Computed values

Q: What does r2SCAN+rVV10 give for the hexagonal Dy(10-10)/tetragonal AgInSe2(101) interface?
A: The minimum interfacial distance is 2.75 Å and the dipole-induced potential shift at the interface is -1.68 eV.

Task: estimate the r2SCAN+rVV10 result for Fm-3m NiSi2(110) on Cmc21 Bi2SiO5(100).
Answer: minimum interfacial distance 1.65 Å

Task: estimate the r2SCAN+rVV10 result for P-6m2 TaN(11-20) on R-3 NiTiO3(0001).
Answer: minimum interfacial distance 2.05 Å

Task: estimate the r2SCAN+rVV10 result for the cubic YPd3(110)/cubic Mg2Ge(110) interface, fit 3.
Answer: minimum interfacial distance 2.37 Å and dipole-induced potential shift at the interface 0.558 eV

Task: estimate the r2SCAN+rVV10 result for the monoclinic PrNbO4(010)/cubic C(111) interface.
Answer: minimum interfacial distance 1.43 Å

Task: estimate the r2SCAN+rVV10 result for R3m InGaZnO4(11-20) on P3221 SiO2(10-10).
Answer: minimum interfacial distance 1.61 Å and dipole-induced potential shift at the interface -3.64 eV

Task: estimate the r2SCAN+rVV10 result for the orthorhombic Pd2B(101)/hexagonal GaN(11-20) interface.
Answer: minimum interfacial distance 2.15 Å and dipole-induced potential shift at the interface 0.32 eV

Q: What does r2SCAN+rVV10 give for the orthorhombic Y3Ge4(001)/cubic GaN(110) interface?
A: The minimum interfacial distance is 1.95 Å and the dipole-induced potential shift at the interface is -0.780 eV.

Task: estimate the r2SCAN+rVV10 result for the NaCl-type TbAs(100)/cubic SrS(100) interface.
Answer: minimum interfacial distance 2.91 Å and dipole-induced potential shift at the interface 1.37 eV

Q: What does r2SCAN+rVV10 give for the tetragonal VNi3(001)/tetragonal BaTiO3(100) interface?
A: The minimum interfacial distance is 1.89 Å and the dipole-induced potential shift at the interface is 0.559 eV.

Q: What does r2SCAN+rVV10 give for Pm-3m LuPd(110) on Fddd SrN6(011)?
A: The minimum interfacial distance is 2.16 Å and the dipole-induced potential shift at the interface is -0.20 eV.

Task: estimate the r2SCAN+rVV10 result for the rhombohedral Bi(01-12)/palmierite-type Ba3P2O8(0001) interface.
Answer: minimum interfacial distance 3.66 Å and dipole-induced potential shift at the interface 0.73 eV

Task: estimate the r2SCAN+rVV10 result for the hexagonal MoN(10-10)/cubic SiGe(110) interface.
Answer: minimum interfacial distance 1.77 Å and dipole-induced potential shift at the interface -0.19 eV

Q: What does r2SCAN+rVV10 give for P-6m2 LiPd(10-10) on Fm-3m CaS(100)?
A: The minimum interfacial distance is 2.41 Å.

Task: estimate the r2SCAN+rVV10 result for Cmcm ZrGe2(010) on P42/nmc HfO2(100).
Answer: minimum interfacial distance 2.08 Å and dipole-induced potential shift at the interface 1.18 eV

Task: estimate the r2SCAN+rVV10 result for P6/mmm NdGa2(10-12) on Fd-3m ZnRh2O4(100).
Answer: minimum interfacial distance 2.00 Å and dipole-induced potential shift at the interface -2.33 eV